Computed values

Within PET-MAD-S 1.6 (machine-learned potential), niobium monocarbide in P-6m2, hexagonal is found to have a conventional cell volume (Z = 1) of 23.32 Å³.

Within r2SCAN, Al6PAs5 in P3m1, trigonal is found to have a conventional cell volume (12 atoms) of 269.8 Å³.

Within r2SCAN, LuAg2In in Fm-3m is found to have a unit cell volume (Z = 4) of 323.0 Å³.

Within PBEsol, Bi3Ga2AlRb3H3 in R3, rhombohedral is found to have a unit cell volume (hexagonal axes) of 979.2 Å³ and a number of atoms in the cell of 36.

ScY2MgN in P4/mmm, tetragonal was studied in vdW-DF-C09, where its volume of the unit cell equals 105.0 Å³, its number of atoms in the cell equals 5 and its volume per atom equals 21.00 Å³.

Within LDA, germanium is found to have a unit cell volume of 174.8 Å³ and a number of atoms in the cell of 8.

Within r2SCAN, Mn2KAs2 in I4/mmm, tetragonal is found to have a unit cell volume of 226.6 Å³ and a number of atoms in the cell of 10.

Within HSE12s, NiCd6 in R-3, rhombohedral is found to have a unit cell volume (hexagonal axes) of 409.4 Å³ and a number of atoms in the cell of 21.